First-principles data

crystal, space group, method, remark, result
As3BGa2InP, "Cm, no. 8", r²SCAN, -, conventional cell volume (Z = 2) 336.5 Å³; volume per atom 21.03 Å³
As2HfSn2Zr3, "P3m1, no. 156", r2SCAN-L, -, conventional cell volume (8 atoms) 178.8 Å³
NaAuGa2S4, Cm, r2SCANh, -, conventional cell volume (Z = 2) 369.1 Å³; volume per atom 23.07 Å³
Ga8P7Sb, Cm, PBE, -, conventional cell volume 699.7 Å³; number of atoms in the cell 32; volume per atom 21.87 Å³
Cs2NaLi2I5, C2/m, r2SCAN+rVV10, -, conventional cell volume (20 atoms) 779.6 Å³
CrF5Hg, "C2/c, no. 15", r2SCAN+U, -, conventional cell volume 393.1 Å³; number of atoms in the cell 28
AsBiSnTe, "R-3m, no. 166", r2SCAN+rVV10, -, "conventional cell volume (hexagonal axes, 24 atoms) 693.1 Å³"
Gd2Tl, "P6_3/mmc, no. 194", r²SCAN, -, conventional cell volume 174.3 Å³; number of formula units Z 2
LiPt3B, P-62m, r²SCAN, -, conventional cell volume (Z = 3) 206.5 Å³
Na2YAuCl6, Fm-3m, PET-MAD-S 1.6 (machine-learned potential), -, conventional cell volume 1191 Å³; number of formula units Z 4
chalcopyrite AgInSe2, -, HSE06, -, conventional cell volume (16 atoms) 452.5 Å³
ordered Ge0.5Sn0.5O2, "C2, no. 5", PBEsol, -, conventional cell volume 458.2 Å³; number of atoms in the cell 24; volume per atom 19.09 Å³
HfZrTi2O8, P-4m2, AM05, -, conventional cell volume 153.0 Å³; number of formula units Z 1; volume per atom 12.75 Å³
SrCuSi, P4/nmm, r²SCAN, -, conventional cell volume 129.9 Å³; number of formula units Z 2
N2PoZr2, "Pnma, no. 62", r2SCAN+rVV10, -, conventional cell volume 377.8 Å³; number of atoms in the cell 20
HfMoVC2, R3m, PBEsol, -, conventional cell volume (hexagonal axes) 177.1 Å³; number of atoms in the cell 15
GeO4Ru, "Cmmm, no. 65", r²SCAN, -, conventional cell volume 120.2 Å³; number of formula units Z 2
LaO6Sc2Y, "P4/mmm, no. 123", SevenNet-0 (machine-learned potential), -, conventional cell volume (Z = 1) 133.0 Å³
TlBiTe2, R-3m, PBEsol, -, conventional cell volume (hexagonal axes) 407.7 Å³; number of formula units Z 3; volume per atom 33.98 Å³
CoAg6Al, P4/mmm, EAM (force field), -, conventional cell volume 129.8 Å³; number of formula units Z 1
BeCaGe, "P4/nmm, no. 129", r2SCAN+rVV10, -, conventional cell volume 110.6 Å³; number of formula units Z 2
Cr4PtNi3Zn4, Amm2, PBE, -, conventional cell volume (24 atoms) 333.4 Å³; volume per atom 13.89 Å³
PdSc5Zn4, "P4/mmm, no. 123", r²SCAN, -, conventional cell volume (10 atoms) 183.4 Å³; volume per atom 18.34 Å³
As2BaCu, "R-3m, no. 166", HSE06, -, "conventional cell volume (hexagonal axes, Z = 3) 289.1 Å³"
CdTe2, "P-42_1m, no. 113", r2SCAN+rVV10, -, conventional cell volume (6 atoms) 199.2 Å³
Ti4ZrFe5, P4/mmm, HSE06, -, conventional cell volume 132.3 Å³; number of formula units Z 1
Ca2Rh2Zn, "Immm, no. 71", HISS, doubtful: it relaxed to a cell whose proportions differ from the given one's by over 8%, conventional cell volume 201.5 Å³; number of atoms in the cell 10
bcc Fe, -, MEAM (force field), -, conventional cell volume (2 atoms) 23.49 Å³
AgAlSnTe4, "I-4, no. 82", r2SCAN+rVV10, -, conventional cell volume (Z = 2) 464.1 Å³; volume per atom 33.15 Å³
rock-salt AsGa, "Fm-3m, no. 225", PBEsol, -, conventional cell volume 149.1 Å³; number of formula units Z 4
Al2C4Hf5Sc2Tl2, "P-3m1, no. 164", r2SCAN+rVV10, -, conventional cell volume 254.1 Å³; number of formula units Z 1
niggliite (PtSn), -, PBEsol, -, conventional cell volume 80.16 Å³; number of atoms in the cell 4